When the (11-20) surface of cesium molybdenum arsenide Cs2Mo3As3 [P-6m2] (2 As termination above Cs) is calculated with r2SCAN+rVV10, the surface formation energy is 0.57 J/m^2. When Hf2Co2Ir2GaAl [P-4m2] is calculated with r2SCAN, the asymmetry parameter η of the Co EFG tensor is 0.90, the Co quadrupolar coupling magnitude is 2.67 MHz, the highest NQR transition frequency for Co is 0.522 MHz, the electric field gradient V_zz at Ga is 0.07 ×10²¹ V/m² and the asymmetry parameter η of the Ga EFG tensor is 0.00. We ran r2SCAN+rVV10 on HgZn2Al2 intermetallic [Immm] and found that its V/N is 16.6 Å^3/atom. We ran HSE06 on hafnia [Pmn21] and found that its computed bandgap is 5.48 eV. Experimentally, HfO2 (phase not stated) has a band gap of 5.68 eV (approximate value). We ran r2SCAN with HSE06 band edges on the Mo/InGaAs2(110) interface (remark: this method failed a lab check: a barrier's change between two contacts on one III–V crystal; this method failed a lab check: a barrier's change between two nitrides or other such compounds on Si or Ge) and found that its n-SBH is -0.22 eV and its p-SBH is 0.73 eV. We ran r2SCAN+rVV10 on C3H5N3S [P21/c] and found that its average Bader volume of C is 8.6 Å3, its average Bader volume of H is 5.2 Å3, its average Bader volume of N is 15.3 Å3 and its average Bader volume of S is 26.8 Å3. We ran r2SCAN+D3(BJ) on the scandium indium telluride ScInTe3 [Cmc21] (-1.5% uniaxial strain along [100]) and found that its V/N is 32.8 Å^3/atom. When ZrPdCu4 [F-43m] is calculated with EAM (force field), the bulk modulus B_0 is 150 GPa. When Li2ZnGa [F-43m] is calculated with r2SCAN, the Zn 3d orbital occupancy per atom is 10, the E_F-referenced center of mass of the occupied Zn 3d partial DOS is -7.37 eV, the Ga 4s orbital occupancy per atom is 1.5, the E_F-referenced center of mass of the occupied Ga 4s partial DOS is -6.37 eV, the Ga 4p orbital occupancy per atom is 3.4 and the E_F-referenced center of mass of the occupied Ga 4p partial DOS is -2.17 eV. When BaHKO4Si [P21] is calculated with HSE06, the computed bandgap is 5.69 eV. We ran HSE06 on CoGeLaSi [P21/m] and found that its size of the largest magnetic moment inside any cobalt atomic sphere is 1.40 Bohr magnetons. We ran r2SCAN on Au2GeMoO6 [C2221] and found that its mass per unit volume is 8.12 g/cm^3, its cohesion energy is 4.61 eV atom⁻¹ and its total density of states (TDOS) at E_F is 0.094 per eV per atom. When interstitial H in Mg2ZnSeS2 [Cmc21] (in the growth that favours it most) is calculated with r2SCAN with HSE06 band edges, the formation energy for E_F in the middle of the band gap is 1.94 eV. When TaRuCo intermetallic [P63/mmc] is calculated with LAK (remark: doubtful: the average over energy may be far from the value at the Fermi level itself, and can even change the other way), the DOS near E_F (about ±0.2 eV) is 0.539 states/eV per atom. We ran HSE06 on Ga2LiSbSe2 [P63mc] and found that its computed bandgap is 2.00 eV. We ran r2SCAN on Mo2PdPt3 intermetallic [Pmm2] and found that its electric field gradient V_zz at Pd is -3.01 ×10²¹ V/m², its asymmetry parameter η of the Pd EFG tensor is 0.49, its Pd quadrupolar coupling magnitude is 48.0 MHz and its highest NQR transition frequency for Pd is 13.8 MHz.